DFT results

crystal  symmetry  method  result
rhombohedral BaIn2O4  R-3m  HSE06+D3  unit cell volume (hexagonal axes) 356.5 Å³; number of formula units Z 3; volume per atom 16.98 Å³
hexagonal ordered Si0.5Ge0.5  P63/mmc  r²SCAN  volume of the conventional unit cell 71.07 Å³; number of atoms in the cell 4
trigonal Sr3Ti2VO8  P-3m1  r²SCAN+U  unit-cell volume (14 atoms) 198.4 Å³; volume per atom 14.17 Å³
tetragonal ZrNi4B2  P42/mnm  r²SCAN  cell volume V (14 atoms) 144.9 Å³